## HgScOSe (C2/m)
DFT (LDA) results
unit cell volume: 285.6 Å³
number of formula units Z: 4

## CoNiCuAl3 (Cmcm)
DFT-r2SCAN results
unit cell volume (24 atoms): 292.1 Å³

## SrGe2S3 (P-3m1)
DFT (LDA) results
unit cell volume (6 atoms): 127.7 Å³
volume per atom: 21.29 Å³

## In6PAs5 (P3m1)
DFT-PBEsol results
unit cell volume: 332.1 Å³
number of formula units Z: 1
volume per atom: 27.68 Å³

## magnesium dichloride (Pmma)
PET-OMat-S+D3(BJ) (machine-learned potential) results
unit cell volume: 134.9 Å³
number of atoms in the cell: 6

## Cs4MgCl6 (R-3c)
r2SCAN+rVV10 results
unit cell volume (hexagonal axes, 66 atoms): 2266 Å³

## TlInSi2Se6 (I4/mcm)
r2SCAN+rVV10 results
unit cell volume: 1177 Å³
number of formula units Z: 4
volume per atom: 29.43 Å³

## CaPdAgZn (R3m)
DFT-r2SCAN results
unit cell volume (hexagonal axes): 248.1 Å³
number of atoms in the cell: 12

## Rh2MnSi (Fm-3m)
DFT-r2SCAN results
unit cell volume: 210.4 Å³
number of formula units Z: 4
volume per atom: 13.15 Å³

## CdHgZn2S4 (I-4)
PET-OMAD-S (machine-learned potential) results
unit cell volume: 350.1 Å³
number of atoms in the cell: 16

## Si2SnC (P31m)
DFT-r2SCAN results
unit cell volume: 208.9 Å³
number of formula units Z: 3
volume per atom: 17.41 Å³

## Ta2VC3 (P4/nmm)
DFT-HSE06 results
unit cell volume (12 atoms): 124.6 Å³

## body-centered tetragonal tin (I4/mmm)
DFT-r2SCAN results
unit cell volume: 54.56 Å³
number of atoms in the cell: 2

## Co5GeSi4 (P4/m)
PET-OMat-S (machine-learned potential) results
unit cell volume: 111.6 Å³
number of formula units Z: 1

## Ni(SeO3)2 (P21/c)
r2SCAN+U results
unit cell volume (18 atoms): 234.4 Å³
volume per atom: 13.02 Å³

## Nb7S8 (P3m1)
DFT-r2SCAN results
unit cell volume: 253.8 Å³
number of atoms in the cell: 15

## Ti4ZnRh (P4/nmm)
DFT-PBEsol results
unit cell volume (Z = 2): 183.4 Å³
volume per atom: 15.28 Å³

## Ca3Cr2O7 (Cmc2_1)
PBE+U results
unit cell volume (48 atoms): 562.6 Å³

## Ti2S2SeTe (Pm)
rVV10 results
unit cell volume: 137.2 Å³
number of formula units Z: 1

## strontium disulfide (I4/mcm)
DFT-PBEsol results
unit cell volume: 276.4 Å³
number of atoms in the cell: 12
volume per atom: 23.04 Å³

## IGZO (Imma)
DFT-PBEsol results
unit cell volume: 322.6 Å³
number of formula units Z: 4

## NdAu2Al2 (P4/nmm)
DFT-r2SCAN results
unit cell volume: 201.7 Å³
number of formula units Z: 2

## ZrSe2 (P42/nmc)
DFT (LDA) results
unit cell volume (6 atoms): 136.0 Å³

## MoW5 (C2/m)
PET-OMat-S (machine-learned potential) results
unit cell volume (Z = 2): 193.3 Å³